## TbGa3 [P63/mmc]
r2SCAN results
bare intraband plasma frequency ħω_p: 4.56 eV
lowest bare plasma energy over all polarisations: 3.53 eV
lowest bulk plasmon energy: 14.30 eV
plasmonic quality factor −ε_1/ε_2 at 633 nm: 0.06
solar absorptance α_s (opaque): 35 %
visible light transmittance of a 10 nm film: 11 %

## Ba2Rh3PdSn4 [P-4m2]
r2SCAN results
bare intraband plasma frequency ħω_p: 3.76 eV
lowest bare plasma energy over all polarisations: 2.04 eV
lowest bulk plasmon energy: 11.28 eV
plasmonic quality factor −ε_1/ε_2 at 633 nm: 0.61
solar absorptance α_s (opaque): 39 %
visible light transmittance of a 10 nm film: 43 %

## Yb3Sn5 [Cmcm]
r2SCAN results
bare intraband plasma frequency ħω_p: 2.66 eV
lowest bare plasma energy over all polarisations: 2.43 eV
lowest bulk plasmon energy: 13.41 eV
plasmonic quality factor −ε_1/ε_2 at 633 nm: 0.18
solar absorptance α_s (opaque): 37 %
visible light transmittance of a 10 nm film: 17 %

## Y2AgAl [P4/mmm]
r2SCAN results
bare intraband plasma frequency ħω_p: 3.78 eV
lowest bare plasma energy over all polarisations: 3.70 eV
lowest bulk plasmon energy: 12.31 eV
plasmonic quality factor −ε_1/ε_2 at 633 nm: 0.17
solar absorptance α_s (opaque): 44 %
visible light transmittance of a 10 nm film: 25 %

## YRh₃Cu₂ [P6/mmm, no. 191]
r2SCAN results
bare intraband plasma frequency ħω_p: 3.79 eV
lowest bare plasma energy over all polarisations: 3.72 eV
lowest bulk plasmon energy: 8.83 eV
plasmonic quality factor −ε_1/ε_2 at 633 nm: 0.53
solar absorptance α_s (opaque): 31 %
visible light transmittance of a 10 nm film: 20 %

## ordered ScSe₀.₂₅S₀.₇₅ [Pm3̄m, no. 221]
r2SCAN results
bare intraband plasma frequency ħω_p: 6.34 eV
lowest bulk plasmon energy: 2.75 eV
transparency bandwidth above the plasmon resonance: 0.76 eV
plasmonic quality factor −ε_1/ε_2 at 633 nm: 2.2
solar absorptance α_s (opaque): 28 %
visible light transmittance of a 10 nm film: 78 %

## Hf4C2SeS [P-6m2]
r2SCAN results
bare intraband plasma frequency ħω_p: 3.22 eV
lowest bare plasma energy over all polarisations: 2.41 eV
lowest bulk plasmon energy: 21.35 eV
plasmonic quality factor −ε_1/ε_2 at 633 nm: 0.24
solar absorptance α_s (opaque): 47 %
visible light transmittance of a 10 nm film: 39 %

## ScFeP [P6̄2m, no. 189]
r2SCAN results
bare intraband plasma frequency ħω_p: 2.25 eV
lowest bulk plasmon energy: 18.94 eV
solar absorptance α_s (opaque): 52 %
visible light transmittance of a 10 nm film: 26 %
avg. Im ε_inter for λ from 800 to 2500 nm: 23

## LaScAgGa [F4̄3m, no. 216]
r2SCAN results
bare intraband plasma frequency ħω_p: 2.55 eV
lowest bulk plasmon energy: 12.23 eV
plasmonic quality factor −ε_1/ε_2 at 633 nm: 0.11
solar absorptance α_s (opaque): 46 %
visible light transmittance of a 10 nm film: 33 %
avg. Im ε_inter for λ from 800 to 2500 nm: 37

## Nb3V3Ir2 [Pmm2]
r2SCAN results
bare intraband plasma frequency ħω_p: 3.92 eV
lowest bare plasma energy over all polarisations: 3.77 eV
lowest bulk plasmon energy: 16.36 eV
plasmonic quality factor −ε_1/ε_2 at 633 nm: 0.14
solar absorptance α_s (opaque): 34 %
visible light transmittance of a 10 nm film: 11 %

## BaMgPt₂Zn [I4̄m2, no. 119]
r2SCAN results
bare intraband plasma frequency ħω_p: 3.95 eV
lowest bare plasma energy over all polarisations: 3.90 eV
solar absorptance α_s (opaque): 43 %
visible light transmittance of a 10 nm film: 34 %
hyperbolic spectral bandwidth Δ(ħω): 0.00 eV

## NiAuSn2 [Pmmn]
r2SCAN results
bare intraband plasma frequency ħω_p: 5.89 eV
lowest bare plasma energy over all polarisations: 5.25 eV
lowest bulk plasmon energy: 13.59 eV
plasmonic quality factor −ε_1/ε_2 at 633 nm: 0.57
solar absorptance α_s (opaque): 30 %
visible light transmittance of a 10 nm film: 22 %

## Sr₄HgTl₃ [I4/mmm, no. 139]
r2SCAN results
bare intraband plasma frequency ħω_p: 4.54 eV
lowest bare plasma energy over all polarisations: 4.34 eV
lowest bulk plasmon energy: 6.91 eV
plasmonic quality factor −ε_1/ε_2 at 633 nm: 1.4
solar absorptance α_s (opaque): 30 %
visible light transmittance of a 10 nm film: 46 %

## Sr7Au3 [P63mc]
r2SCAN results
bare intraband plasma frequency ħω_p: 1.84 eV
lowest bulk plasmon energy: 3.79 eV
transparency bandwidth above the plasmon resonance: 0.00 eV
plasmonic quality factor −ε_1/ε_2 at 633 nm: 0.94
solar absorptance α_s (opaque): 34 %
visible light transmittance of a 10 nm film: 49 %

## DyPtP [P6̄m2, no. 187]
r2SCAN results
bare intraband plasma frequency ħω_p: 4.26 eV
lowest bulk plasmon energy: 16.36 eV
solar absorptance α_s (opaque): 54 %
visible light transmittance of a 10 nm film: 37 %
hyperbolic spectral bandwidth Δ(ħω): 0.00 eV
avg. Im ε_inter for λ from 800 to 2500 nm: 13

## Ti₂MnSi₂ [Immm, no. 71]
r2SCAN results
bare intraband plasma frequency ħω_p: 2.09 eV
lowest bare plasma energy over all polarisations: 1.79 eV
lowest bulk plasmon energy: 18.78 eV
solar absorptance α_s (opaque): 45 %
visible light transmittance of a 10 nm film: 25 %
hyperbolic spectral bandwidth Δ(ħω): 0.00 eV

## SrRh₂Al₃ [Cmcm, no. 63]
r2SCAN results
bare intraband plasma frequency ħω_p: 3.49 eV
lowest bare plasma energy over all polarisations: 3.12 eV
lowest bulk plasmon energy: 14.19 eV
plasmonic quality factor −ε_1/ε_2 at 633 nm: 0.62
solar absorptance α_s (opaque): 41 %
visible light transmittance of a 10 nm film: 41 %

## Sr₂HfTaO₆ [Fm3̄m, no. 225]
r2SCAN results
bare intraband plasma frequency ħω_p: 3.70 eV
lowest bulk plasmon energy: 1.67 eV
transparency bandwidth above the plasmon resonance: 0.10 eV
solar absorptance α_s (opaque): 57 %
visible light transmittance of a 10 nm film: 95 %
avg. Im ε_inter for λ from 800 to 2500 nm: 0.05

## Ca₇Sn₃O₂ [Cmmm, no. 65]
r2SCAN results
bare intraband plasma frequency ħω_p: 1.90 eV
lowest bare plasma energy over all polarisations: 1.26 eV
lowest bulk plasmon energy: 8.64 eV
solar absorptance α_s (opaque): 62 %
visible light transmittance of a 10 nm film: 38 %
hyperbolic spectral bandwidth Δ(ħω): 0.00 eV

## Mg₄Ag₂Au₃ [C2/m, no. 12]
r2SCAN results
bare intraband plasma frequency ħω_p: 7.57 eV
lowest bare plasma energy over all polarisations: 7.28 eV
lowest bulk plasmon energy: 7.57 eV
plasmonic quality factor −ε_1/ε_2 at 633 nm: 1.3
solar absorptance α_s (opaque): 18 %
visible light transmittance of a 10 nm film: 29 %

## Sr₂Au₂Pb [Cmmm, no. 65]
r2SCAN results
bare intraband plasma frequency ħω_p: 4.87 eV
lowest bare plasma energy over all polarisations: 3.95 eV
lowest bulk plasmon energy: 8.47 eV
plasmonic quality factor −ε_1/ε_2 at 633 nm: 0.15
solar absorptance α_s (opaque): 39 %

## Sc₂Ni₂Ga₃ [C2/m, no. 12]
r2SCAN results
bare intraband plasma frequency ħω_p: 4.04 eV
lowest bare plasma energy over all polarisations: 2.81 eV
lowest bulk plasmon energy: 14.78 eV
solar absorptance α_s (opaque): 42 %
visible light transmittance of a 10 nm film: 28 %
hyperbolic spectral bandwidth Δ(ħω): 0.00 eV

## Ca₁₂Zn₆Al [Im3̄, no. 204]
r2SCAN results
bare intraband plasma frequency ħω_p: 2.29 eV
lowest bulk plasmon energy: 10.37 eV
plasmonic quality factor −ε_1/ε_2 at 633 nm: 1.4
solar absorptance α_s (opaque): 31 %
visible light transmittance of a 10 nm film: 46 %
avg. Im ε_inter for λ from 800 to 2500 nm: 39

## Co2Se3S [C2/m]
r2SCAN+rVV10 results
bare intraband plasma frequency ħω_p: 3.73 eV
lowest bare plasma energy over all polarisations: 2.69 eV
lowest bulk plasmon energy: 21.96 eV
solar absorptance α_s (opaque): 46 %
visible light transmittance of a 10 nm film: 28 %
hyperbolic spectral bandwidth Δ(ħω): 0.00 eV

## LiCrAl₆ [P4/mmm, no. 123]
r2SCAN results
bare intraband plasma frequency ħω_p: 3.79 eV
lowest bare plasma energy over all polarisations: 3.64 eV
lowest bulk plasmon energy: 15.91 eV
plasmonic quality factor −ε_1/ε_2 at 633 nm: 0.08
solar absorptance α_s (opaque): 34 %
visible light transmittance of a 10 nm film: 10 %

## Ir₂Al₅ [Cccm, no. 66]
r2SCAN results
bare intraband plasma frequency ħω_p: 4.61 eV
lowest bare plasma energy over all polarisations: 3.01 eV
lowest bulk plasmon energy: 19.51 eV
solar absorptance α_s (opaque): 47 %
visible light transmittance of a 10 nm film: 25 %
hyperbolic spectral bandwidth Δ(ħω): 0.00 eV

## Pd₃In₂Sb [Cmcm, no. 63]
r2SCAN results
bare intraband plasma frequency ħω_p: 5.35 eV
lowest bare plasma energy over all polarisations: 4.72 eV
lowest bulk plasmon energy: 11.40 eV
plasmonic quality factor −ε_1/ε_2 at 633 nm: 0.72
solar absorptance α_s (opaque): 31 %

## Ta₂Ni₃Pt₂ [C2/m, no. 12]
r2SCAN results
bare intraband plasma frequency ħω_p: 3.50 eV
lowest bare plasma energy over all polarisations: 2.68 eV
lowest bulk plasmon energy: 14.64 eV
solar absorptance α_s (opaque): 46 %
visible light transmittance of a 10 nm film: 17 %
hyperbolic spectral bandwidth Δ(ħω): 0.00 eV

## Ta5Al3B [P63/mcm]
r2SCAN results
bare intraband plasma frequency ħω_p: 2.84 eV
lowest bare plasma energy over all polarisations: 2.53 eV
lowest bulk plasmon energy: 20.02 eV
solar absorptance α_s (opaque): 45 %
visible light transmittance of a 10 nm film: 18 %
hyperbolic spectral bandwidth Δ(ħω): 0.00 eV

## La₅Pd₂Al [I4/mcm, no. 140]
r2SCAN results
bare intraband plasma frequency ħω_p: 1.81 eV
lowest bare plasma energy over all polarisations: 1.66 eV
lowest bulk plasmon energy: 11.01 eV
plasmonic quality factor −ε_1/ε_2 at 633 nm: 0.47
solar absorptance α_s (opaque): 35 %
visible light transmittance of a 10 nm film: 28 %

## InSn₃ [I4/mmm, no. 139]
r2SCAN results
bare intraband plasma frequency ħω_p: 10.17 eV
lowest bare plasma energy over all polarisations: 10.05 eV
lowest bulk plasmon energy: 12.72 eV
plasmonic quality factor −ε_1/ε_2 at 633 nm: 1.0
solar absorptance α_s (opaque): 13 %
visible light transmittance of a 10 nm film: 9 %

## holmium dodecaboride [Fm3̄m, no. 225]
r2SCAN results
bare intraband plasma frequency ħω_p: 5.42 eV
lowest bulk plasmon energy: 1.56 eV
transparency bandwidth above the plasmon resonance: 0.00 eV
solar absorptance α_s (opaque): 52 %
visible light transmittance of a 10 nm film: 47 %
avg. Im ε_inter for λ from 800 to 2500 nm: 4.5